Formula, Space group, Functional, Remark, Result
α-tungsten trioxide, "P4/nmm, No. 129", DFT (PBEsol), -, unit cell volume (8 atoms) 111.5 Å³
YPb2Ge, Cmcm, DFT (LDA), -, unit-cell volume 401.1 Å³; number of formula units Z 4; volume per atom 25.07 Å³
strontium tin zirconium oxide Sr₂SnZrO₆, "P4/mmm, No. 123", MACE-MPA-0 (machine-learned potential), -, volume of the unit cell (10 atoms) 143.2 Å³
InTaO₄ (indium tantalate), "Pnc2, No. 30", r2SCANh, -, conventional cell volume (12 atoms) 144.1 Å³
BaCu2SnSe4, Ama2, r2SCAN+rVV10, -, volume of the conventional unit cell 835.5 Å³; number of atoms in the cell 32; volume per atom 26.11 Å³
strontium calcium gallium arsenide Sr₃Ca₃Ga₄As₈, "C2, No. 5", PET-MAD-S 1.6 (machine-learned potential), -, cell volume V 924.8 Å³; number of formula units Z 2; volume per atom 25.69 Å³
Ni₃In intermetallic, "Pm3̄m, No. 221", DFT (r2SCAN), -, unit-cell volume 50.60 Å³; number of atoms in the cell 4
TaW, Pm-3m, EAM (force field), -, unit cell volume 33.54 Å³; number of formula units Z 1; volume per atom 16.77 Å³
Sr₂Zn₄GaSnGe₂, "Amm2, No. 38", OFR2, -, cell volume (Z = 2) 413.6 Å³
Mg₄PdAl intermetallic, "I422, No. 97", rMS-RPBEl, -, volume of the unit cell (Z = 2) 241.8 Å³; volume per atom 20.15 Å³
silver tantalum niobium oxide Ag₂TaNbO₆, "R3, No. 146", DFT (PBEsol), -, "volume of the unit cell (hexagonal axes, 30 atoms) 359.0 Å³; volume per atom 11.97 Å³"
molybdenum ruthenium nitride MoRuN, "P4/nmm, No. 129", PET-OMat-S (machine-learned potential), -, volume of the unit cell 69.45 Å³; number of formula units Z 2; volume per atom 11.57 Å³
titanium niobium germanide TiNbGe₄, "Amm2, No. 38", DFT (PBE), -, volume of the conventional unit cell 199.7 Å³; number of formula units Z 2
barium lead hafnium oxide Ba₂PbHfO₆, "R3̄, No. 148", hybrid DFT (HSE06), -, unit cell volume (hexagonal axes) 449.1 Å³; number of atoms in the cell 30
hexagonal GeSb4Te7, P-3m1, rVV10, -, volume of the unit cell (Z = 1) 397.3 Å³; volume per atom 33.11 Å³
HfAgZn intermetallic, "P6̄m2, No. 187", r2SCAN-L, -, cell volume (Z = 1) 52.76 Å³; volume per atom 17.59 Å³
FeRh₄Zn₂Ga intermetallic, "P4/mmm, No. 123", DFT (r2SCAN), -, unit-cell volume (8 atoms) 106.5 Å³
PtPdSi, F-43m, DFT (PBEsol), -, volume of the unit cell (Z = 4) 182.0 Å³; volume per atom 15.16 Å³
Cu₂O (cuprous oxide), "P4₃2₁2, No. 96", DFT (r2SCAN), -, unit-cell volume (Z = 4) 153.4 Å³
Hf₄Au₄InGa₃ intermetallic, "P4̄3m, No. 215", HSE12, -, unit cell volume 247.8 Å³; number of atoms in the cell 12
YAlSc₈Ga₂N₁₂, "C2/m, No. 12", DFT (PBEsol), -, unit-cell volume 525.6 Å³; number of formula units Z 2
Cr₃FeAl₄ intermetallic, "P4/mmm, No. 123", r2SCAN+rVV10, not the ground state, conventional cell volume 107.7 Å³; number of atoms in the cell 8
lithium gold fluoride Li₂Au₃F₆, "C2/m, No. 12", SevenNet-l3i5 (machine-learned potential), -, cell volume (22 atoms) 314.3 Å³
cesium potassium tungsten fluoride CsKWF₆, "F4̄3m, No. 216", DFT (PBE), -, volume of the unit cell 755.1 Å³; number of formula units Z 4
LiNbO₃ (lithium niobate), "R3m, No. 160", PET-OMat-S (machine-learned potential), -, "conventional cell volume (hexagonal axes, 15 atoms) 195.6 Å³"
Ti₃RePd₁₀Cu₂ intermetallic, "Pmmm, No. 47", DFT (PBEsol), -, volume of the unit cell (16 atoms) 227.6 Å³
magnesium zinc silicide MgZn₇Si₄, "P4̄3m, No. 215", r2SCAN+D4, -, unit cell volume 202.2 Å³; number of atoms in the cell 12
Ca2Sn3Al, Cm, MACE-MPA-0 (machine-learned potential), -, cell volume (12 atoms) 329.8 Å³
TcMn₄Os₃ intermetallic, "P6̄m2, No. 187", DFT (r2SCAN), -, conventional cell volume 109.4 Å³; number of formula units Z 1
GaAl₃PAs₃, "Cm, No. 8", PET-OMat-S (machine-learned potential), -, conventional cell volume 366.1 Å³; number of atoms in the cell 16; volume per atom 22.88 Å³
L12 CrPt3, Pm-3m, vdW-DF-cx, -, unit-cell volume 58.08 Å³; number of atoms in the cell 4
gallium selenide GaSe₂, "P1, No. 1", DFT (LDA), -, unit cell volume 138.9 Å³; number of formula units Z 2; volume per atom 23.14 Å³